Crystal & Space group & Theory & Remark & Result \\
\hline
tetragonal Cl4 Cs2 I2 Ti1 & I4/mmm, no. 139 & r2SCAN+rVV10 & - & conventional cell volume 600.1 Å³; number of atoms in the cell 18 \\
monoclinic B4 H2 O7 & P2₁, no. 4 & r2SCAN & - & conventional cell volume (26 atoms) 182.5 Å³ \\
orthorhombic Hf1 O4 Ti1 & Pbcn, no. 60 & r2SCAN & - & conventional cell volume 274.8 Å³; number of atoms in the cell 24; volume per atom 11.45 Å³ \\
rhombohedral Al2 As7 Ga3 In2 & R3m, no. 160 & PBEsol & - & conventional cell volume (hexagonal axes) 1020 Å³; number of formula units Z 3 \\
MgCdSTe & P4/mmm & r2SCAN+D3(BJ) & - & conventional cell volume 92.45 Å³; number of formula units Z 1 \\
cubic H8 Ir3 & Pm3̄m, no. 221 & r2SCAN & - & conventional cell volume 77.11 Å³; number of formula units Z 1 \\
tetragonal Ag2 Cl1 I1 & P4mm, no. 99 & MACE-MPA-0+D3(BJ) (machine-learned potential) & - & conventional cell volume 99.67 Å³; number of atoms in the cell 4 \\
trigonal C6 Pb1 Sn5 & P3m1, no. 156 & PBEsol & - & conventional cell volume (12 atoms) 194.6 Å³ \\
NaFeCl5 & C2/c & r2SCAN+U+rVV10 & - & conventional cell volume 651.8 Å³; number of atoms in the cell 28 \\
Cr6GaAs & R-3 & r2SCAN & - & conventional cell volume (hexagonal axes) 349.0 Å³; number of atoms in the cell 24 \\
cubic S1 Si1 Sr3 & Pm3̄m, no. 221 & PBEsol+SOC & - & conventional cell volume 168.6 Å³; number of formula units Z 1 \\
Co8B3C & P422 & HSE06 & doubtful: it relaxed to a cell whose proportions differ from the given one's by over 8% & conventional cell volume 108.4 Å³; number of formula units Z 1 \\
orthorhombic Al1 As1 In4 N4 & Imm2, no. 44 & HSE06 & - & conventional cell volume 330.8 Å³; number of formula units Z 2 \\
BaFeS2O8 & P-3m1 & PBEsol & - & conventional cell volume 170.7 Å³; number of formula units Z 1 \\
orpiment (As2S3) & P21/c & r2SCAN+rVV10 & - & conventional cell volume 472.4 Å³; number of atoms in the cell 20 \\
Al3H4C2(PO4)3 & P-1 & HSE06 & - & conventional cell volume (48 atoms) 653.8 Å³ \\